Computed values

r²SCAN+rVV10 predicts that NaGaS2 in I-42d has a net moment of 0.00 μB/formula unit.
revPBE predicts that orthorhombic Mn2 Sn1 V1 in Ama2, orthorhombic (remark: doubtful; another spin order may be lower) has a magnetic moment of 2.93 μB/formula unit.
r²SCAN+rVV10 predicts that monoclinic F8 V3 in P2/m, monoclinic has a magnetic moment of 7.00 μB/formula unit.
r²SCAN+rVV10 gives SrZnAsP in Imm2 a net moment of 0.00 μB per formula unit.
r²SCAN0 gives trigonal Al1 Ge1 O3 in P-31m, trigonal a magnetic moment per formula unit of 0.00 μB.
SCAN gives orthorhombic O4 V1 W1 in Pmn2<sub>1</sub>, orthorhombic (remark: another spin order may be lower) a magnetic moment of 2.08 μB per formula unit.
PBEsol+SOC gives tetragonal Au1 Ni1 Pt8 in P4/m, tetragonal (remark: doubtful) a total spin moment per formula unit of 0.01 μB.
r²SCAN gives BeAlB6 in Cmce a total spin moment of 0.00 μB per formula unit.
r²SCAN+rVV10 predicts that rhombohedral Fe1 H3 O3 in R-3, rhombohedral has a total spin moment of 0.00 μB per formula unit.
r²SCAN predicts that orthorhombic Au1 Cr1 F8 K2 in Immm, orthorhombic (remark: another spin order may be lower) has a total magnetic moment per formula unit of 3.0 μB.
r²SCAN predicts that trigonal Co3 Ni1 Sn3 Zr3 in P3m1, trigonal has a magnetic moment of 0.00 μB per formula unit.
BEEF-vdW gives Mg6MnO8 in Fm-3m (remark: other calculations of this phase find no net moment) a total spin moment per formula unit of 3.0 μB.
r²SCAN+rVV10 predicts that cubic La4 P1 Se3 in Pm-3m, cubic has a total spin moment of 0.00 μB per formula unit.
r²SCAN gives tetragonal Fe1 Mo4 W5 in P4/mmm, tetragonal (remark: another spin order may be lower) a net magnetic moment of 2.35 μB/formula unit.
r²SCAN+U+rVV10 gives rhombohedral Br8 Na2 V3 in R-3m, rhombohedral a net moment per formula unit of 0.00 μB.
GGA-PBEsol gives cubic Ce3 Tl1 in Pm-3m, cubic a total spin moment of 2.29 μB/formula unit.